Q: What does r2SCAN+rVV10 give for Rb8I3Br4 in No. 12?
A: The number of interstitial electrons per formula unit is 0.49.

Task: estimate the r2SCAN shifted to the HSE06 gap with spin–orbit coupling result for Bi2Te2S in No. 11.
Answer: long-wavelength limit of the optical refractive index n_∞ 5.63, electronic part of the relative permittivity (ε_el) 31.7, n at 589 nm 3.89, optical anisotropy Δn in the long-wavelength limit 2.425, birefringence value (Δn) at λ = 589 nm 1.769 and lowest photon energy with direct absorption coefficient α_dir ≥ 1 μm⁻¹ 0.54 eV